* MgI2 (P3m1), S substituting for I (site 3 of 6), 1 in 24: r²SCAN+D3(BJ) net spin moment of the cell 1 μB, largest spin moment on one atom 0.577 μB
* AuCsPRb (Amm2): HSE computed widest gap near the Fermi level 1.287 eV, computed gap between filled and empty levels 1.287 eV
* Ca3Ni6Pd2Pt (R-3m): r²SCAN mean spins with what they induce (Ni) 0.48 μB
* Ca2MgPd2 (Immm): r²SCAN (remark: metallic, and in good metals electrons carry most of the heat) electronic thermal conductivity by Wiedemann Franz at 300 K 100 W/(m K), bulk over shear modulus 2.27, longitudinal sound speed 4.47 km/s, transverse sound speed 2.36 km/s, mean sound speed 2.63 km/s, Debye temperature 277 K, minimum lattice thermal conductivity 0.64 W/(m K)
* Al5Ba5Bi (P-6m2): r²SCAN band centre from the Fermi level (filled shells, Bi 6p) -2.11 eV
* O4SrTl2 (Pnma), V(O): the study of a defect (r²SCAN, against HSE06's band edges) defect's formation energy in mid-gap, under the growth that favours it -0.98 eV
* Li2In3Sn3 (Imm2), (101) surface: r²SCAN surface energy 0.53 J/m2
* C2GaHf4 (Cmcm): r²SCAN field gradient Vzz (Ga) 3.65 ×10²¹ V/m², field gradient's asymmetry (Ga) 0.02, quadrupole coupling size (Ga) 15.1 MHz, highest NQR line (Ga) 7.56 MHz, field gradient Vzz (C) -0.36 ×10²¹ V/m², field gradient's asymmetry (C) 0.75
* AsGaSZn (R3m), at 600 K: r²SCAN lattice thermal conductivity 8.9 W/(m K), isotopically pure lattice thermal conductivity 9.0 W/(m K), lattice thermal conductivity in 100 nm grains 4.8 W/(m K), lattice thermal diffusivity 4.7 mm²/s, isochoric heat capacity 1.91 MJ/(m³ K), heat capacity weighted anharmonic linewidth percent of frequency 3.2
* Mg2O8PtSn2 (C2/m), (100) surface plane: r²SCAN surface ionization energy 5.92 eV
* Bi2TeZr6 (Amm2): r²SCAN elastic constant (C44) 41.3 GPa, elastic constant (C55) 61.8 GPa, elastic constant (C66) 49.1 GPa
* CsF4RbTl2 (P2/m): r²SCAN electrons per atom (filled shells, Cs 5p) 5.9, band centre from the valence band top (filled shells, Cs 5p) -6.53 eV, electrons per atom (filled shells, Rb 4p) 6.0, band centre from the valence band top (filled shells, Rb 4p) -9.07 eV, electrons per atom (filled shells, Tl 6s) 1.8, band centre from the valence band top (filled shells, Tl 6s) -2.71 eV
* Br8CdRb6 (Fm-3m): r²SCAN+rVV10 electrons per atom (filled shells, Rb 4p) 6.0, band centre from the valence band top (filled shells, Rb 4p) -8.86 eV, electrons per atom (filled shells, Cd 4d) 10, band centre from the valence band top (filled shells, Cd 4d) -6.50 eV, electrons per atom (filled shells, Br 4p) 5.8, band centre from the valence band top (filled shells, Br 4p) -0.60 eV
* film of iridium(111) on Pm(0001): r²SCAN+rVV10 work of separation 4.48 J/m², shortest distance across 2.60 Å, contact potential 2.23 eV
* AlHf2Mn2 (P4/mbm): r²SCAN energy of formation -0.18 eV/atom
* AuCa2Pd (P21/m): r²SCAN absorption of a small sphere in water (400 to 700 nm) 26 μm²/μm³, absorption of a small sphere in water (700 to 1350 nm) 8.0 μm²/μm³